Simulation summary

With MACE-MPA-0 (machine-learned potential), we obtain for Mo3Ta in Pm-3n, cubic a cell volume (Z = 2) of 132.5 Å³. Calculations on Ni16Tm6Si7 in Fm-3m, cubic with DFT (r2SCAN) yield a cell volume (116 atoms) of 1552 Å³. With DFT (r2SCAN), we obtain for alpha-MoSi2 in I4/mmm a cell volume of 80.16 Å³, a number of atoms in the cell of 6 and a volume per atom of 13.36 Å³. Calculations on Nb3C2 in C2/m, monoclinic with DFT-PBEsol yield a cell volume (Z = 2) of 127.0 Å³ and a volume per atom of 12.70 Å³.